Simulation summary

K2CdSnS4 (space group #5); AM05; conventional cell volume (16 atoms) 466.6 Å³
PdV2Te6 (space group C2/m); r2SCAN+D3(BJ); conventional cell volume 463.5 Å³; number of formula units Z 2
LiMgVO4 (space group #63); LDA; conventional cell volume (28 atoms) 287.3 Å³; volume per atom 10.26 Å³
PtZnSi (space group #216); r2SCAN; conventional cell volume (Z = 4) 195.5 Å³
GST124 (GeSb2Te4) (space group #166); WC; conventional cell volume (hexagonal axes) 621.9 Å³; number of atoms in the cell 21
NaInSe2 (space group P-6m2); PBEsol; conventional cell volume 102.5 Å³; number of atoms in the cell 4
LaYAl2O6 (space group #155); LAK; conventional cell volume (hexagonal axes) 322.6 Å³; number of formula units Z 3
Hf2TiSe6 (space group #164); r2SCAN+rVV10; conventional cell volume 217.9 Å³; number of formula units Z 1
SnSiGeO6 (space group #3); MACE-MPA-0 (machine-learned potential); conventional cell volume 158.4 Å³; number of formula units Z 1
lead metastannate (PbSnO3) (space group #38); PBE; conventional cell volume (10 atoms) 143.7 Å³
In3Ga3Te5Se (space group #6); PBE; conventional cell volume (12 atoms) 333.9 Å³
Lu2In3Ga3N8 (space group #156); PBEsol; conventional cell volume 226.3 Å³; number of atoms in the cell 16
KLa2V3O9 (space group #12); r2SCAN; conventional cell volume (Z = 2) 345.0 Å³
SrAgPb (space group #189); PBEsol; conventional cell volume 245.2 Å³; number of formula units Z 3; volume per atom 27.24 Å³
2H-tin(IV) sulfide (space group #164); optB88-vdW; conventional cell volume 70.84 Å³; number of atoms in the cell 3
Cs2Cd3TeS3 (space group #33); r2SCAN+rVV10; conventional cell volume (36 atoms) 1125 Å³; volume per atom 31.26 Å³
BaMgTiSe4 (space group P4/nbm); SevenNet-0 (machine-learned potential); conventional cell volume (14 atoms) 450.5 Å³
MgPd3 (space group #139); PBEsol; conventional cell volume 119.6 Å³; number of formula units Z 2
HfTiO4 (space group I41md); MACE-MPA-0 (machine-learned potential); conventional cell volume (24 atoms) 280.3 Å³
BaCuP (space group #194); HSE06; conventional cell volume 141.3 Å³; number of atoms in the cell 6; volume per atom 23.55 Å³
silver aluminum oxide (AgAlO2) (space group #194); PBEsol; conventional cell volume (Z = 2) 87.32 Å³
LaLiSi3 (space group #107); PET-MAD-S 1.6 (machine-learned potential); conventional cell volume 182.9 Å³; number of formula units Z 2
antimony arsenide (SbAs) (space group #160); vdW-DF2; conventional cell volume (hexagonal axes) 197.6 Å³; number of atoms in the cell 6; volume per atom 32.93 Å³
BaGe2O3 (space group #74); SevenNet-l3i5 (machine-learned potential); conventional cell volume (24 atoms) 468.3 Å³; volume per atom 19.51 Å³